DFT results

Q: What does r2SCAN give for intermetallic HfZr2Au4Sn4 (space group I-42m)?
A: The hole eff. mass (ab plane) is 0.36 m_0.

Q: What does sX-LDA give for cubic double perovskite Ba2LuBiO6?
A: The calculated minimum direct band gap is 3.446 eV.